First-principles data

Compound	Symmetry	Case	Method	Remark	Result
GaInPAs	Pmm2	(001) in-plane biaxial strain of -1.6%	DFT-PBEsol	-	computed energy band gap 0.32 eV
Sn3AlTi12	Pmmm	-	DFT-r2SCAN	-	saturation magnetization 0.49 T; spin polarization at the Fermi level 18 %
CrPbCs2Cl6	Fm-3m	spin-restricted	DFT (LDA)	doubtful: it includes the strain energy of another functional's geometry	energy relative to the FM-initialized state 1667 meV per Cr atom
Ge2SiF8	C2/m	-	r2SCAN+rVV10 shifted to the HSE06 gap	-	direct optical absorption onset E_onset at 1 μm⁻¹ 6.22 eV; computed offset of the absorption onset above the band gap 0.10 eV; direct optical absorption onset E_onset at 10 μm⁻¹ 6.61 eV; absorption coefficient at 589 nm from direct transitions 0.00 per μm; ideal solar cell efficiency η (thickness L = 0.5 μm, direct absorption) 0.0 %
In2Cs3Br9	P63/mmc	-	r2SCAN+rVV10	-	computed energy band gap 2.72 eV
AuLa4SeS2	P2/m	-	r2SCAN+rVV10	-	density of states at the Fermi level 0.79 per eV per atom
TiZrCa2O6	P21/c	-	DFT-r2SCAN	-	α_e 2.64; stabilisation energy of the electron polaron 227 meV; average longitudinal optical (LO) phonon energy 83 meV
VCrPbO5	C2/c	-	r2SCAN+U	-	hole mass 2° off the c-axis 2.6 m_0; hole effective mass along b 31 m_0; hole effective mass at 2 degrees from the direction perpendicular to the bc plane 42 m_0
R-3m SrSn2As2(0001) on Pnma SrTa2O6(101)	-	-	r2SCAN+rVV10	-	shortest interatomic distance across the interface 2.21 Å; interface dipole 1.40 eV
MoWTaS6	Cm	(001) in-plane biaxial strain of +2%	r2SCAN+D3(BJ)	-	density of states N(E) averaged over approximately E_F ± 0.2 eV 0.283 states/eV per atom; strain energy E_s 5.792 meV atom⁻¹; average of the two in-plane principal stresses (tension taken as positive) 2.585 GPa
Tl2SI6	Fm-3m	-	r2SCAN+rVV10	-	electron density-of-states effective mass 0.45 m_0; CB effective density of states at 300 K 7.6e+18 cm^-3; energy difference between the first and second conduction bands 1.65 eV; effective mass of a hole (m*_h) 0.85 m_0; valence-band density-of-states effective mass 5.2 m_0; hole effective density of states (Nv) at 300 K 3e+20 cm^-3
C5H5CoN5O3	P-1	-	r2SCAN+rVV10	-	critical temperature for antiferromagnetic order 7.6 K; magnetic ordering temperature in the mean-field approximation 48 K; Θ_CW 35 K; width of the magnon spectrum 15 meV; maximum spin-wave velocity 1.1 km/s; lowest magnon propagation speed 0.42 km/s